First-principles data

[DFT-r2SCAN] CaTiGe₂O₇ (space group C2, monoclinic): electron band mass = 5.80 m_0
[DFT-PBEsol] Fe₂GeSi (space group P4/mmm, tetragonal): formation energy from the elements = -0.33 eV atom⁻¹
[DFT-r2SCAN] Th₃P₄ (space group I4̄3d, cubic): mean Bader basin volume V_Bader of Th = 21.2 Å³, mean Bader basin volume V_Bader of P = 24.9 Å³
[DFT-r2SCAN] NaGaTa(PO₄)₃ (space group R3c, rhombohedral): formation energy from the elements = -2.55 eV atom⁻¹
[DFT-r2SCAN] Y₄PdPt₃ (space group Pm, monoclinic): CIE L* = 72, CIELAB a* = 1, CIE 1976 b* coordinate = -3, CIELAB chroma C* = 3
[r²SCAN shifted to the HSE06 gap] NaTi2(PO4)3 (space group R-3c): index of refraction at 589 nm for light polarized perpendicular to the c-axis = 1.85, n (E ∥ c, λ = 589 nm) = 1.86
[r²SCAN-L] Ga4BAs5 (space group R3m), +0.5% uniaxial strain along [11-20] (remark: doubtful: the gap is so narrow that the bands may be crossed or inverted): calculated E_g = 0.10 eV
[DFT-r2SCAN] PtIn3Ga3Ge2 (space group P-62m): V_zz(In) = -9.57 ×10²¹ V/m², asymmetry parameter of the electric field gradient at In = 0.34, abs(C_Q) for In = 179 MHz, max. NQR freq. (In) = 29.5 MHz, V_zz(Ga) = -3.44 ×10²¹ V/m², asymmetry parameter of the electric field gradient at Ga = 0.99
[DFT-r2SCAN] Hf3O3N2 (space group Cm): NLO coefficient d_powder = 3.41 pm/V, max. d_SHG (all polarizations parallel) = 5.88 pm/V, Miller coefficient = 0.052 pm/V
[DFT-r2SCAN] CrRhPt (space group C2/m, monoclinic) (remark: metallic, and in good metals electrons carry most of the heat): Pugh ratio (K/G) = 1.71, longitudinal speed of sound = 5.32 km/s, shear-wave speed c_s = 3.05 km/s, mean acoustic wave velocity = 3.39 km/s, θ_D = 419 K, lower limit of lattice thermal conductivity = 1.1 W/(m K)
[r²SCAN+U] PbCd₂MnO₆ (space group P2₁/c, monoclinic): cell volume per atom = 11.8 Å³/atom
[PBEsol+SOC] Ta5Mo4Mn (space group P4/mmm): plasma energy ħω_p = 6.6 eV, r.m.s. band velocity at the Fermi level = 0.74 ×10⁶ m/s, N(E_F) for both spins = 0.49 per eV per atom, electron-phonon coupling parameter λ_ep = 0.22, transport e-ph coupling strength (λ_tr) = 0.21, phonon energy at which the cumulative transport electron-phonon coupling reaches half its total = 22 meV
[r²SCAN+U] Rb₂NaMnO₄ (space group P2₁/m, monoclinic): energy above hull (E_hull) = 0.0 meV/atom, volumetric mass density = 3.75 g/cm^3
[DFT-r2SCAN] CaLa₂Pd₄Ga₃ (space group P4̄m2, tetragonal): Re(ε) at 633 nm = -2.9, imaginary dielectric function ε_2(633 nm) = 11
[r²SCAN with HSE06 band edges] brannerite-type MgV₂O₆, vanadium-on-Mg antisite defect: zero-phonon line for electron capture in charge state +2 = 2.13 eV, lattice relaxation energy for electron capture by the +2 charge state = 0.44 eV, average phonon energy for electron capture in charge state +2 = 78 meV, lower bound on the Huang–Rhys factor S for electron capture in charge state +2 = 5.6, classical energy barrier to non-radiative electron capture by the defect in charge state +2 = 1.62 eV, emission peak energy for radiative electron capture in charge state +2 = 1.69 eV
[DFT-HSE06] AuPS₄ (space group P1̄, triclinic): ε_inf = 5.22, RI = 2.28, optical anisotropy Δn = 0.912, reflectance in the transparent region below the gap = 0.153, α_el = 21.4 Å³ per formula unit
[HSE06+SOC] HfSnS₃ (space group Pnma, orthorhombic), p-type transport: thermoelectric power at 900 K and a carrier density of 1e+18 cm⁻³ = 634 μV/K, thermoelectric power at 900 K and a carrier density of 1e+19 cm⁻³ = 436 μV/K, thermoelectric power at 900 K and a carrier density of 1e+20 cm⁻³ = 243 μV/K, thermoelectric power at 900 K and a carrier density of 1e+21 cm⁻³ = 77 μV/K
[DFT-HSE06] Zn₂In₃MnS₈ (space group R3̄m, rhombohedral): calculated E_g = 0.00 eV
[r²SCAN+rVV10] RuBrCl₆ (space group C2/c, monoclinic): energy above hull (E_hull) = 42 meV/atom, atomisation energy per atom = 2.52 eV atom⁻¹, volumetric mass density = 2.96 g/cm^3
[r²SCAN+rVV10] Cu(111)/Mo₂N(001) interface: work of separation W_sep = 3.00 J/m², W_adh (upper limit 2 × metal surface energy) = 3.00 J/m², contact angle = 51.7 deg, vertical distance across the interface = 2.26 Å
[r²SCAN+rVV10] K₈Sb₂Te (space group Immm, orthorhombic): Te 5s electron count per atom (filled states) = 1.8, occupied Te 5s band center relative to the valence band maximum = -10.39 eV, Te 5p electron count per atom (filled states) = 5.3, occupied Te 5p band center relative to the valence band maximum = -2.03 eV
[r²SCAN50] Cu₂InAlO₄ (space group Imm2, orthorhombic): calculated width of the largest electronic gap close to E_F = 6.082 eV, calculated highest occupied to lowest unoccupied eigenvalue gap = 6.082 eV
[r²SCAN+rVV10 with HSE06 band edges] 2D heterostructure WTe₂/PtS₂ (remark: this method failed a lab check: barrier for holes): VBO (PtS₂ − WTe₂) = -2.017 eV
[DFT-r2SCAN] YScMg2 (space group P4/mmm): ε_2 at 3 eV excluding the intraband (Drude) term = 7.6, ε_2 at 5 eV excluding the intraband (Drude) term = 6.7
[DFT-r2SCAN] ZrNbMn₄ (space group R3m, rhombohedral): formation energy from the elements = -0.06 eV atom⁻¹
[DFT-r2SCAN] Sr₄Mg₃Ag₂ (space group C2/m, monoclinic): elastic stiffness C44 = 14.1 GPa, elastic stiffness C55 = 9.3 GPa, elastic stiffness C66 = 19.2 GPa, elastic stiffness C15 = -2.5 GPa, elastic stiffness C25 = -1.9 GPa, elastic stiffness C35 = 3.1 GPa
[r²SCAN+rVV10] C₈H₁₇NO₈ (space group P1̄, triclinic): mean Bader basin volume V_Bader of C = 6.5 Å³, mean Bader basin volume V_Bader of H = 4.3 Å³, mean Bader basin volume V_Bader of O = 16.4 Å³, mean Bader basin volume V_Bader of N = 10.4 Å³
[r²SCAN+rVV10] C₈H₂₀Ga₂O₂ (space group P1̄, triclinic): energy above hull (E_hull) = 200 meV/atom, atomisation energy per atom = 3.98 eV atom⁻¹, volumetric mass density = 1.62 g/cm^3
[DFT-HSE06] Ir₂Ga₅ (space group C2/c, monoclinic): average DOS within approximately ±0.4 eV of the Fermi level = 0.134 states/eV per atom
[r²SCAN+rVV10] DyScSb (space group P4/nmm): volumetric mass density = 7.23 g/cm^3, signed distance to the hull of all other phases (positive above) = -62 meV/atom, D(E_F) = 0.63 per eV per atom
[DFT-r2SCAN] TiIn (space group P4/mmm, tetragonal): d ln M/d ln V = 1.92, bulk modulus = 93.3 GPa
[DFT-PBEsol] K₂PbO₃ (space group Cmc2₁, orthorhombic), P on the O site (next to 2 Pb), sublattice concentration 1/18: energy of substitution = 4.16 eV